Calculated properties

Crystal & Space group & Functional & Result \\
\hline
Ca$_{2}$Ag$_{4}$In$_{5}$ & Immm, no. 71 & DFT-r2SCAN & plasma frequency ω$_{p}$ 4.80 eV; square root of the mean-square Fermi velocity 7.57 ×10⁵ m/s; ρλ 17.6 ×10⁻¹⁶ Ω m²; ω$_{p}$,min 4.48 eV; Drude plasma energy (maximum over directions) 5.22 eV; electrical resistivity times electron mean free path (ρ·λ) for transport along the best axis 16.3 ×10⁻¹⁶ Ω m² \\
Sc$_{2}$Cu$_{2}$Zn$_{15}$ & R-3m, no. 166 & DFT-r2SCAN & plasma frequency ω$_{p}$ 4.09 eV; square root of the mean-square Fermi velocity 5.05 ×10⁵ m/s; ρλ 16.0 ×10⁻¹⁶ Ω m²; ω$_{p}$,min 3.83 eV; Drude plasma energy (maximum over directions) 4.55 eV; electrical resistivity times electron mean free path (ρ·λ) for transport along the best axis 12.9 ×10⁻¹⁶ Ω m² \\
PdAuZnGa & F-43m, no. 216 & DFT-r2SCAN & plasma frequency ω$_{p}$ 8.42 eV; square root of the mean-square Fermi velocity 12.0 ×10⁵ m/s; ρλ 8.37 ×10⁻¹⁶ Ω m² \\
AgAu$_{4}$ & C2/m, no. 12 & DFT-r2SCAN & plasma frequency ω$_{p}$ 8.19 eV; square root of the mean-square Fermi velocity 13.0 ×10⁵ m/s; ρλ 9.74 ×10⁻¹⁶ Ω m²; ω$_{p}$,min 7.84 eV; Drude plasma energy (maximum over directions) 8.45 eV; electrical resistivity times electron mean free path (ρ·λ) for transport along the best axis 8.98 ×10⁻¹⁶ Ω m² \\
Y$_{2}$AgGe$_{2}$ & C2/m, no. 12 & DFT-r2SCAN & plasma frequency ω$_{p}$ 2.55 eV; square root of the mean-square Fermi velocity 3.48 ×10⁵ m/s; ρλ 31.1 ×10⁻¹⁶ Ω m²; ω$_{p}$,min 2.17 eV; Drude plasma energy (maximum over directions) 3.02 eV; electrical resistivity times electron mean free path (ρ·λ) for transport along the best axis 24.6 ×10⁻¹⁶ Ω m² \\
MoFe$_{4}$Ir & F-43m, no. 216 & DFT-r2SCAN & plasma frequency ω$_{p}$ 3.49 eV; square root of the mean-square Fermi velocity 2.81 ×10⁵ m/s; ρλ 12.3 ×10⁻¹⁶ Ω m²; current spin polarization 6 % \\
Ti$_{3}$Rh$_{2}$Pt$_{2}$ & C2/m, no. 12 & DFT-r2SCAN & plasma frequency ω$_{p}$ 2.74 eV; square root of the mean-square Fermi velocity 2.37 ×10⁵ m/s; ρλ 17.8 ×10⁻¹⁶ Ω m²; ω$_{p}$,min 2.52 eV; Drude plasma energy (maximum over directions) 2.98 eV; electrical resistivity times electron mean free path (ρ·λ) for transport along the best axis 15.9 ×10⁻¹⁶ Ω m² \\
Ti$_{4}$Mn$_{3}$Au & P4/mmm, no. 123 & DFT-r2SCAN & plasma frequency ω$_{p}$ 3.69 eV; square root of the mean-square Fermi velocity 3.58 ×10⁵ m/s; ρλ 14.4 ×10⁻¹⁶ Ω m²; ω$_{p}$,min 3.68 eV; Drude plasma energy (maximum over directions) 3.70 eV; electrical resistivity times electron mean free path (ρ·λ) for transport along the best axis 13.7 ×10⁻¹⁶ Ω m² \\
LaIrAl2 & R-3m & DFT-r2SCAN & plasma frequency ω$_{p}$ 5.01 eV; square root of the mean-square Fermi velocity 5.54 ×10⁵ m/s; ρλ 11.5 ×10⁻¹⁶ Ω m²; ω$_{p}$,min 3.11 eV; Drude plasma energy (maximum over directions) 5.73 eV; electrical resistivity times electron mean free path (ρ·λ) for transport along the best axis 9.03 ×10⁻¹⁶ Ω m² \\
Li2ZnGe & P63/mmc & DFT-r2SCAN & plasma frequency ω$_{p}$ 2.71 eV; square root of the mean-square Fermi velocity 7.35 ×10⁵ m/s; ρλ 50.4 ×10⁻¹⁶ Ω m²; ω$_{p}$,min 1.59 eV; Drude plasma energy (maximum over directions) 3.12 eV; electrical resistivity times electron mean free path (ρ·λ) for transport along the best axis 37.6 ×10⁻¹⁶ Ω m² \\
MnRh$_{4}$Zn$_{2}$Sn & P4/mmm, no. 123 & DFT-r2SCAN & plasma frequency ω$_{p}$ 3.83 eV; square root of the mean-square Fermi velocity 4.28 ×10⁵ m/s; ρλ 15.6 ×10⁻¹⁶ Ω m²; ω$_{p}$,min 3.77 eV; Drude plasma energy (maximum over directions) 3.87 eV; electrical resistivity times electron mean free path (ρ·λ) for transport along the best axis 15.6 ×10⁻¹⁶ Ω m² \\
AgBiTeO6 & P-31c & DFT-r2SCAN & plasma frequency ω$_{p}$ 0.88 eV; square root of the mean-square Fermi velocity 1.94 ×10⁵ m/s; ρλ 171 ×10⁻¹⁶ Ω m²; ω$_{p}$,min 0.80 eV; Drude plasma energy (maximum over directions) 0.92 eV; electrical resistivity times electron mean free path (ρ·λ) for transport along the best axis 169 ×10⁻¹⁶ Ω m² \\